Simulation summary

cesium lead tribromide (CsPbBr$_{3}$) (Cmcm), +2% uniaxial strain parallel to [100] / PBEsol / E$_{strained}$ − E$_{unstrained}$ 0.921 meV/atom / uniaxial tensile stress (negative in compression) 0.405 GPa
Zr$_{2}$Ti$_{3}$Co$_{4}$ (P2$_{1}$/c) / r2SCAN / worst-axis ρ$_{0λ}$ 30.1 ×10⁻¹⁶ Ω m²
K$_{2}$RuONBr$_{5}$ (Pnma) / r2SCAN + spin-orbit coupling / spin-splitting energy ΔE (VB) 0.00 meV / valence-band spin-splitting constant 0.00 eV Å / spin splitting Δ$_{CB}$ 0.00 meV / coefficient α of the linear-in-k spin splitting in the conduction band 0.00 eV Å
Cs$_{2}$TiSe$_{3}$ (Cmcm), under biaxial strain of -2% in the (010) plane / HSE06 / lowest Γ-point phonon frequency excluding acoustic modes (imaginary reported as negative) 21.60 cm-1
NiPd(NH$_{3}$)$_{4}$(C$_{2}$O$_{4}$)$_{2}$·4H$_{2}$O (I222) / r2SCAN+U+rVV10 / hole effective mass along [100] 4.6 mₑ / b-axis hole effective mass 38 mₑ
LaCr$_{2}$Si$_{2}$ (I4/mmm), +0.8% uniaxial strain parallel to [110] / r2SCAN / V/N 19 Å³ per atom
SrMgAg$_{5}$ (I$\bar{4}$m2) / revTPSS / V/N 20 Å³ per atom
ordered Mg$_{0.5}$Zn$_{0.5}$WO$_{4}$ (P2) / LDA / E$_{f}$ -2.7 eV/atom
RbTlFeBr4 (P21) / r2SCAN+U+rVV10 / size of the spin moment per iron atom with spin-orbit interaction included 3.52 μ_B
RbCdBiF$_{6}$ (P312) / r2SCAN+D3(BJ) (remark: doubtful: it includes the strain energy of another functional's geometry) / E$_{f}$ -2.6 eV/atom
Mo$_{3}$FeB$_{3}$ (Cmcm) / r2SCAN / shear modulus μ 189 GPa / Young's modulus (Y) 468 GPa / Poisson's ratio ν 0.24 / D$_{calc}$ 8.64 g/cc / bulk modulus of elasticity 300 GPa / universal anisotropy index (5G_V/G$_{R}$ + K$_{V}$/K$_{R}$ − 6) 0.17
AgCu$_{3}$V$_{4}$O$_{12}$ (Im$\bar{3}$) / r2SCAN / shear modulus μ 115 GPa / Young's modulus (Y) 298 GPa
Ca2LaY (P4mm), (110) surface, 7.9 Å film / r2SCAN / mean nearest-neighbor separation 3.581 angstrom / slab thickness between the outermost nuclei 5.686 angstrom / shortest interatomic distance 3.340 angstrom
(211) ZnIn$_{2}$SnP$_{4}$ surface (I$\bar{4}$) / r2SCAN+rVV10 / specific surface energy 1.0 J m⁻²
(101) HfAu surface (P4/nmm), terminated by half a layer of Hf over Hf / r2SCAN / vacuum work function 3.6 eV
CsBiS$_{2}$ (R$\bar{3}$m) / r2SCAN+rVV10 / shortest Bi–S bond length 2.85 angstrom / shortest Cs–S bond length 3.45 angstrom
half-Heusler TiIrSb (F-43m), holes / r2SCAN + spin-orbit coupling (remark: The undoped crystal's own electrons and holes change the coefficient by 10 μV/K or more up to 10¹⁹ per cm³ at 900 K, and the second set's often at heavier doping and lower temperature too. Those values hang on the gap, and on giving electrons and holes the same relaxation time. HSE06 gives these bands a gap of 1.59 eV) / peak relaxation-time-normalized power factor at 300 K 9.8 ×10¹⁰ W/(m K² s) / peak relaxation-time-normalized power factor at 600 K 37 ×10¹⁰ W/(m K² s) / peak relaxation-time-normalized power factor at 900 K 71 ×10¹⁰ W/(m K² s)
Ti$_{7}$As$_{2}$S$_{2}$ (Imm2) / r2SCAN / real part ε$_{1}$ of the complex permittivity for 633 nm light 0.70 / imaginary part of the dielectric function at 633 nm 22
SrTiAsF (P4/nmm) / r2SCAN / current spin polarization 13 %
VRh$_{4}$Zn$_{3}$ (Pmmm) / r2SCAN / interband imaginary permittivity ε″ at 0.5 eV 55 / interband imaginary permittivity ε″ at 0.75 eV 37 / interband imaginary permittivity ε″ at 1 eV 37 / interband imaginary permittivity ε″ at 1.25 eV 38 / interband imaginary permittivity ε″ at 1.5 eV 34 / interband imaginary permittivity ε″ at 2 eV 33
iron disilicide (FeSi$_{2}$) (Cmce) / PBE0 / Fe spin moment 0.00 μ_B
ZrNBr (Pmmn), at 600 K / r2SCAN+rVV10 / median v$_{g}$ (heat carriers, lowest-κ direction) 1.5 km s⁻¹ / τ$_{median}$ of heat carriers along the axis of smallest κ 9.8 ps
Sc$_{2}$Zn$_{6}$Si$_{3}$ (P$\bar{6}$2m) / r2SCAN / CIELAB lightness L* 81 / CIELAB a* -4 / CIE 1976 b* coordinate 1 / CIELAB chroma 4
CrFeIr$_{2}$ (Pmm2) / r2SCAN / shear modulus μ 114 GPa / Young's modulus (Y) 293 GPa / Poisson's ratio ν 0.28 / D$_{calc}$ 15.3 g/cc / bulk modulus of elasticity 222 GPa / universal anisotropy index (5G_V/G$_{R}$ + K$_{V}$/K$_{R}$ − 6) 0.73
(10$\bar{1}$4) ordered Mg$_{0.5}$Hg$_{0.5}$Te surface (R3m) / r2SCAN+rVV10 / specific surface energy 0.4 J m⁻²
NiP$_{2}$Se$_{6}$ (C2), free holes / r2SCAN + spin-orbit coupling (remark: The undoped crystal's own electrons and holes change the coefficient by 10 μV/K or more up to 10¹⁸ per cm³ at 300 K, up to 10²⁰ at 600 K and up to 10²¹ at 900 K, and the second set's often at heavier doping and lower temperature too. Those values, of which some even have their sign reversed, hang on the gap, and on giving electrons and holes the same relaxation time. r2SCAN usually makes a gap too narrow. HSE06 gives these bands a gap of 0.56 eV) / peak relaxation-time-normalized power factor at 300 K 10 ×10¹⁰ W/(m K² s) / peak relaxation-time-normalized power factor at 600 K 23 ×10¹⁰ W/(m K² s) / peak relaxation-time-normalized power factor at 900 K 26 ×10¹⁰ W/(m K² s)
LiNbO3-type ZnSnO3 (R3c), neutral Sn vacancy, Sn-rich / r2SCAN / change in total magnetic moment 0.0 μ_B
PbSi$_{3}$CGe$_{3}$ (Amm2), under biaxial strain of +1.5% in the (010) plane / r2SCAN / lowest Γ-point phonon frequency excluding acoustic modes (imaginary reported as negative) 51.14 cm-1
hafnium diphosphide (HfP$_{2}$) (P6/mmm) / r2SCAN / E$_{f}$ -0.2 eV/atom
Pb4CdS5 (R-3m) / r2SCAN / CBM effective mass 0.28 mₑ
(11$\bar{2}$0) ordered Cd$_{0.75}$Zn$_{0.25}$S$_{0.25}$Te$_{0.75}$ surface (R3m), film thickness 4.4 Å / HSE12 / surface ionization potential 6.2 eV
Ag$_{7}$TaS$_{6}$ (Cm) / r2SCAN shifted to the HSE06 gap / static refractive index n(0) 2.71 / electronic dielectric constant 7.37 / 589 nm refractive index 3.08 / birefringence Δn at long wavelengths 0.061 / birefringence at 589 nm 0.179 / direct optical absorption onset E$_{onset}$ at 1 μm⁻¹ 2.18 eV